Calculated properties

Formula; Theory; Remark; Result
WSe₂ monolayer supported on TiS₂; r²SCAN+rVV10; -; "work of adhesion W_adh for rigid separation 0.301 J m⁻²; equilibrium interlayer distance deq 3.333 Å; WF of the contact 5.932 eV; change in vacuum level upon adsorption of the 2D material -0.569 eV"
ZrNCl monolayer supported on Cu (110); r²SCAN+rVV10; -; "work of adhesion W_adh for rigid separation 0.501 J m⁻²; equilibrium interlayer distance deq 2.47 Å; WF of the contact 4.47 eV"
PdSe₂ monolayer supported on Pb (100); r²SCAN+rVV10; -; "work of adhesion W_adh for rigid separation 0.477 J m⁻²; equilibrium interlayer distance deq 2.80 Å; WF of the contact 3.99 eV; change in vacuum level upon adsorption of the 2D material 0.557 eV"
GaTe monolayer supported on Fe (110); r²SCAN+rVV10; -; "work of adhesion W_adh for rigid separation 1.22 J m⁻²; equilibrium interlayer distance deq 2.43 Å; WF of the contact 5.03 eV; change in vacuum level upon adsorption of the 2D material -0.854 eV"
InSe monolayer supported on RuO₂ (110); r²SCAN+rVV10; -; "work of adhesion W_adh for rigid separation 0.385 J m⁻²; equilibrium interlayer distance deq 2.27 Å; WF of the contact 5.46 eV; change in vacuum level upon adsorption of the 2D material -0.256 eV"
MoSSe monolayer (Se side down) supported on HfTe₂; r²SCAN+rVV10; -; "work of adhesion W_adh for rigid separation 0.267 J m⁻²; equilibrium interlayer distance deq 3.60 Å; WF of the contact 4.88 eV; change in vacuum level upon adsorption of the 2D material 0.707 eV"
SnO monolayer supported on TiTe₂; r²SCAN+rVV10; -; "work of adhesion W_adh for rigid separation 0.228 J m⁻²; equilibrium interlayer distance deq 3.74 Å; WF of the contact 5.02 eV; change in vacuum level upon adsorption of the 2D material -0.241 eV"
SnSe₂ monolayer supported on Pt (111); r²SCAN+rVV10; -; "work of adhesion W_adh for rigid separation 1.85 J m⁻²; equilibrium interlayer distance deq 2.16 Å; WF of the contact 5.82 eV; change in vacuum level upon adsorption of the 2D material -0.750 eV"
monolayer α-In2Se3 (tetrahedral In down) on Os(0001); r²SCAN+rVV10; the sheet didn't stay whole; "work of adhesion W_adh for rigid separation 2.47 J m⁻²; equilibrium interlayer distance deq 2.23 Å; WF of the contact 5.51 eV; change in vacuum level upon adsorption of the 2D material -0.180 eV"
WSSe monolayer (Se side down) supported on TaC (100); r²SCAN+rVV10; -; "work of adhesion W_adh for rigid separation 0.551 J m⁻²; equilibrium interlayer distance deq 3.21 Å; WF of the contact 3.608 eV; change in vacuum level upon adsorption of the 2D material 0.856 eV"